DFT results

r²SCAN+U gives Mg6ZnVO8 (P4/mmm) a unit-cell volume of 151.8 Å³, a number of atoms in the cell of 16 and a volume per atom of 9.490 Å³.
r²SCAN predicts that Y₂Sc₃In₂N₇ (R3m, #160) has a unit-cell volume (hexagonal axes, Z = 3) of 531.2 Å³.
EAM (force field) gives MgAu₂Al (Fm3̄m, #225) a unit-cell volume of 292.6 Å³ and a number of atoms in the cell of 16.
SevenNet-0 (machine-learned potential) predicts that TaV4CN4 (P3m1) has a unit-cell volume (Z = 1) of 93.61 Å³.
HSE06 gives FeP2 (I4/mcm) a unit-cell volume of 136.1 Å³ and a number of formula units Z of 4.
PBEsol gives CoSe (P63/mmc) a unit-cell volume of 55.67 Å³ and a number of formula units Z of 2.
r²SCAN+U gives Mn₂VWO₆ (P1, #1) a unit-cell volume of 113.2 Å³ and a number of formula units Z of 1.
r²SCAN+SOC gives LiRu₂B₂ (P4/mbm, #127) a unit-cell volume (Z = 2) of 95.67 Å³.